Computed values

Crystal; Space group; Functional; Result
LiSi2As3; No. 44; GGA-PBEsol; unit cell volume (Z = 2) 255.9 Å³
Bi2O2Te; No. 139; SCAN+rVV10; unit cell volume (10 atoms) 200.8 Å³
Mo; -; spline MEAM (force field); "unit cell volume 31.78 Å³; number of atoms in the cell 2"
Mg5Ni2O8; No. 71; r²SCAN+U; unit cell volume (30 atoms) 288.3 Å³
InGa2BSb4; No. 160; HISS; "unit cell volume (hexagonal axes) 649.1 Å³; number of formula units Z 3"
Ta2V3Cr; No. 166; HSE; unit cell volume (hexagonal axes, 18 atoms) 260.1 Å³
ordered Ta0.5Nb0.5As0.5P0.5; No. 8; PET-OMAD-S (machine-learned potential); "unit cell volume 261.1 Å³; number of atoms in the cell 16"
Ti5Nb; No. 8; GGA-PBE; unit cell volume (12 atoms) 210.5 Å³
Ti5Ge4; Pnma; r²SCAN; "unit cell volume 574.9 Å³; number of formula units Z 4"
ordered Hf0.5Zr0.5O2; No. 11; PET-OMat-S (machine-learned potential); "unit cell volume 143.0 Å³; number of atoms in the cell 12"
Cu2HgBrCl2I; P1; GGA-PBEsol; "unit cell volume 185.5 Å³; number of atoms in the cell 7"
H2InCl5; No. 1; r²SCAN+D3(BJ); unit cell volume (Z = 1) 191.9 Å³